Calculated properties

compound, space group, system, theory, remark, heat of solution at saturation [eV], change of volume [Å³ per solute atom]
Co2Al9, P21/c, dilute Si solute, r2SCAN, it replaces Al, 0.21, -3.0